Computed values

Calculations on Pt2AuB2 [I4/mmm] with DFT (r2SCAN) yield a second-order elastic constant C11 of 260 GPa, a second-order elastic constant C12 of 137 GPa, a second-order elastic constant C13 of 166 GPa, a second-order elastic constant C33 of 228 GPa, a second-order elastic constant C44 of 95.8 GPa and a second-order elastic constant C66 of 69.0 GPa. With DFT (r2SCAN), we obtain for SrB2S4 [Cccm] (at T = 300 K) a frequency at 50% cumulative lattice thermal conductivity for 100 nm grains of 154 cm-1 and a frequency at 90% cumulative lattice thermal conductivity for 100 nm grains of 289 cm-1. Calculations on Cd2BaCl6 [P-31m] with hybrid DFT (HSE06) yield a calculated band gap of 5.41 eV. With r2SCAN-L, we obtain for Be3Fe [P4/mmm] (remark: not the ground state; doubtful: it relaxed to a cell whose proportions differ from the given one's by over 8%) a ΔEf of -0.18 eV per atom. Calculations on InHgPSe [R3m] with r2SCAN+rVV10 yield an electron density-of-states effective mass of 0.036 mₑ, a CB effective density of states at room temperature of 1.7e+17 per cm³, a ΔE to next CB of 1.44 eV, an effective mass (holes) of 0.47 mₑ, an effective hole mass for density of states calculations of 1.1 mₑ and an effective density of states at the valence band edge at room temperature of 3e+19 per cm³. Calculations on Ti7MnSr5Ba3O24 [Cm] with r2SCAN+U yield a G-modulus of 91.7 GPa, a tensile modulus of 227 GPa, a Poisson ratio of 0.24, a ρ_calc of 5.54 g/cm^3, a bulk modulus −V(∂P/∂V) of 144 GPa and an A^U of 0.49. Calculations on Al2Zn [P-3m1] with DFT (r2SCAN) yield an abs. cross section per particle volume (small sphere in water, 400–700 nm) of 3.6 μm²/μm³ and an abs. cross section per particle volume (small sphere in water, 700–1350 nm) of 1.1 μm²/μm³. With DFT (PBEsol), we obtain for HgSiN2 [I-42d] (on the lattice of CdSiN2) a calculated smallest valence-to-conduction band gap at the same k-point of 1.400 eV. With DFT (r2SCAN), we obtain for Sr2TiIrO6 [Fm-3m] (remark: metallic, and in good metals electrons carry most of the heat) a B/G of 2.05, a longitudinal sound velocity vL of 6.79 km s⁻¹, a vt of 3.69 km s⁻¹, a mean sound speed of 4.11 km s⁻¹, a Debye characteristic temperature of 534 K and a minimum phonon thermal conductivity of 1.5 W/mK. Calculations on the (021) surface of NbTi5C3 [C2/m] with r2SCAN+rVV10 yield an E_surf of 2.99 J/m^2. With PET-OMat-S (machine-learned potential), we obtain for Al4C2SSe [I-4] a Voigt–Reuss–Hill shear modulus of 65.82 GPa, a Hill Young's modulus EH of 163.5 GPa, a C11 of 168.1 GPa, a C12 of 69.00 GPa, a C13 of 79.98 GPa and a C33 of 157.3 GPa. Calculations on La3Zn2In [Cmmm] with DFT (r2SCAN) yield an energy width ΔE of the hyperbolic window of 0.00 eV and an absorptive part ε2 of the interband dielectric function averaged from 800 to 2500 nm of 33.